Calculated properties

crystal, symmetry, theory, remark, result
Re2HfN, "I4/mmm, tetragonal", r²SCAN, -, magnetic moment per formula unit 0.00 μB
ZnRh2, "Immm, orthorhombic", r²SCAN, -, M_tot 0.82 μB per formula unit
Fe4Hf2ScGe4, "Immm, orthorhombic", r²SCAN, -, total spin moment per formula unit 0.00 μB
Zr2Sc14Mg7Te28Se4, "Cmm2, orthorhombic", r²SCAN+rVV10, -, magnetic moment 0.00 μB per formula unit
CeGa6, P4/nbm, GGA-PBE, -, total magnetic moment per formula unit 0.00 μB
HfS3, P21/m, HSE06+D3, -, magnetic moment per formula unit 0.00 μB
ZnTi2B2, "Cmmm, orthorhombic", r²SCAN, -, magnetic moment 0.00 μB per formula unit
KOH·2H2O, "P4_2mc, tetragonal", r²SCAN+rVV10, -, total magnetic moment 0.00 μB/formula unit
MnFeTe2, P-4m2, r²SCAN+rVV10, -, total magnetic moment per formula unit 0.00 μB
MnGeTe3, R-3, HSE, -, total spin moment 4.0 μB/formula unit
GaZnAgTe3, "I-42d, tetragonal", r²SCAN, -, total spin moment per formula unit 0.00 μB
Mn2SrRaO6, "P6_3/mmc, hexagonal", r²SCAN+U, -, magnetic moment 0.00 μB/formula unit
Fe2YMg2, "I4/mmm, tetragonal", LAK, another spin order may be lower, magnetic moment 4.34 μB per formula unit
Pb4PdFe, "I422, tetragonal", r²SCAN, another spin order may be lower, total spin moment 2.79 μB per formula unit
TlSc4N3, P63/mmc, r²SCAN, -, magnetic moment 0.00 μB/formula unit
SrRh, R-3m, r²SCAN+rVV10, -, net magnetic moment 0.00 μB per formula unit